First-principles data

crystal, space group, system, theory, remark, result
Ru2NiRhAl2, P4mm, under 5 GPa, revTPSS, -, DOS near EF (about ±0.4 eV) 0.856 states/eV per atom
RuPdGaAl, F-43m, "zinc substitutional on gallium (Zn_{Ga}), 1/8 substitution", DFT-r2SCAN, -, DOS near EF (about ±0.4 eV) 0.302 states/eV per atom
NbPt7, C2/m, "neutral platinum monovacancy (V_{Pt}) (next to 1 Nb and 11 Pt), supercell size: 32 atoms", DFT-PBEsol, -, DOS near EF (about ±0.4 eV) 0.866 states/eV per atom
CdB2C2, Pnnm, -, WC, "doubtful: the pseudopotential, basis or grid may have caused an error", DOS near EF (about ±0.4 eV) 0.213 states/eV per atom
Y5Bi4S, I4/m, "neutral sulfur-on-bismuth antisite defect (S_{Bi}), supercell size: 30 atoms", DFT-PBEsol, -, DOS near EF (about ±0.4 eV) 0.325 states/eV per atom
TiVB2, Pmc21, "superlattice, 1/1 stacking", vdW-DF2, -, DOS near EF (about ±0.4 eV) 0.446 states/eV per atom
CuMnSnSe4, Imma, -, EV93, -, DOS near EF (about ±0.4 eV) 0.337 states/eV per atom; spin polarisation in the vicinity of the Fermi level 53.40 %; highest spin moment of any atom 3.849 μB
L12 NbRu3, Pm-3m, "Al substituting for Nb, 25% Al", DFT-r2SCAN, -, DOS near EF (about ±0.4 eV) 1.097 states/eV per atom
Si2CGe, Cmm2, +1% [001] uniaxial strain, DFT-r2SCAN, -, DOS near EF (about ±0.4 eV) 0.044 states/eV per atom; E_strained − E_unstrained 0.833 meV atom⁻¹; uniaxial normal stress (compression negative) 1.839 GPa
Ti3Bi, C2, "neutral titanium interstitial (Ti_{i}), supercell size: 32 atoms", DFT-r2SCAN, -, DOS near EF (about ±0.4 eV) 1.025 states/eV per atom
C6H8P8S8, C2/m, under 3 GPa, HSE06+D3(BJ), -, DOS near EF (about ±0.4 eV) 0.118 states/eV per atom
LuSc5Se4Te4, P-1, -, mBEEF, -, DOS near EF (about ±0.4 eV) 0.458 states/eV per atom
SrRu2IrGa4, R-3m, "Pt substituting for Ir, 1 in 4", r2SCAN+rVV10+SOC, -, DOS near EF (about ±0.4 eV) 0.476 states/eV per atom
FeCu3C6N6, P-31m, -, DFT-PBEsol, -, DOS near EF (about ±0.4 eV) 0.485 states/eV per atom; spin polarisation in the vicinity of the Fermi level -34.26 %; highest spin moment of any atom 0.506 μB
AlSnCu, Ima2, -, WC, -, "DOS near EF (about ±0.4 eV) 0.329 states/eV per atom; arithmetic mean of the Voigt and Reuss shear moduli 34.00 GPa; VRH Young's modulus 90.65 GPa; Γ-point frequency of the computational cell's topmost phonon branch 251.8 cm⁻¹; isotropic Poisson ratio (VRH) 0.333; speed of sound (longitudinal, polycrystalline) 4.513 km/s"
Ti3Pb, Cmcm, -, DFT (LDA), -, DOS near EF (about ±0.4 eV) 1.288 states/eV per atom
Ti7TaC4, R3m, "tungsten substitutional on tantalum (W_{Ta}), 1/4 substitution", DFT-HSE06, -, DOS near EF (about ±0.4 eV) 0.402 states/eV per atom
Ta6O, C2/m, at 6 GPa, DFT-PBEsol, -, DOS near EF (about ±0.4 eV) 0.652 states/eV per atom
RhPdAgIn, F-43m, "lithium substitutional on palladium (Li_{Pd}), 1/8 substitution", DFT-r2SCAN, -, DOS near EF (about ±0.4 eV) 0.312 states/eV per atom
Ag3In4Sn, P3m1, "neutral tin-on-silver antisite defect (Sn_{Ag}) (site 1 of 3), supercell size: 32 atoms", DFT-HSE06, -, DOS near EF (about ±0.4 eV) 0.357 states/eV per atom
D022 TaAl3, I4/mmm, "Sb substituting for Al (site 1 of 2), 1 in 27", r2SCAN+SOC, -, DOS near EF (about ±0.4 eV) 0.241 states/eV per atom
TiV5, C2/m, "hafnium substitutional on titanium (Hf_{Ti}), 1/4 substitution", MS-PBEl, -, DOS near EF (about ±0.4 eV) 1.554 states/eV per atom
Zr2Al2Si2C5, R-3m, "boron substitutional on carbon (B_{C}) (4-fold site), 1/15 substitution", DFT-PBEsol, -, DOS near EF (about ±0.4 eV) 0.126 states/eV per atom
Ge2Si5C5Sn2, R3m, "neutral copper interstitial (Cu_{i}), supercell size: 42 atoms", BEEF-vdW, -, DOS near EF (about ±0.4 eV) 0.117 states/eV per atom